Calculated properties

According to DFT (r2SCAN), LaNi2Ru3 in P6/mmm, #191 has a unit cell volume of 95.88 Å³ and a number of atoms in the cell of 6.